BaIrAlO6 (P312, #149) | r2SCAN+D3(BJ) | computed gap between the highest occupied and lowest unoccupied levels 0.000 eV
YSc2In3N6 (Pmm2, #25), C substitutional on N (site 3 of 6), 1 in 12 | HSE06 | computed gap between the highest occupied and lowest unoccupied levels 0.000 eV
AgBO2 (C2/m, #12), Si substitutional on B, 1 in 8 | r²SCAN (remark: doubtful: a missing or small moment may come from starting with too little spin, or none) | computed gap between the highest occupied and lowest unoccupied levels 0.000 eV
Ga7P2AsSb4 (R3m), neutral P vacancy (site 2 of 2), 42-atom cell | BEEF-vdW | computed gap between the highest occupied and lowest unoccupied levels 0.000 eV
pyrite-type PdN2, Br substitutional on N, 1 in 32 | r²SCAN | computed gap between the highest occupied and lowest unoccupied levels 0.000 eV
InSiTe3 (P-31m, #162), Au substitutional on Te, 1 in 18 | optB88-vdW | computed gap between the highest occupied and lowest unoccupied levels 0.000 eV
Hg4STe3 (P-4m2, #115), Ag substitutional on Hg (next to 4 Te), 1 in 16 | r²SCAN (remark: doubtful: the moment doesn't fit the electron count, so bands are partly filled on this k-mesh) | computed gap between the highest occupied and lowest unoccupied levels 0.000 eV
In5Ga3As8 (P3m1, #156), neutral antisite Ga on the In sublattice (site 3 of 3), 32-atom cell | vdW-DF2 | computed gap between the highest occupied and lowest unoccupied levels 0.000 eV
In3Ga9Al12Ge2As22 (P1), close pair | HSE06 | computed gap between the highest occupied and lowest unoccupied levels 0.839 eV
Pb2SnSeTe2 (P1, #1), neutral Te-site vacancy (site 2 of 4), 24-atom cell | M06-SX | computed gap between the highest occupied and lowest unoccupied levels 0.099 eV
InN, Mn substitutional on In, 12.5% Mn | OFR2 | computed gap between the highest occupied and lowest unoccupied levels 0.000 eV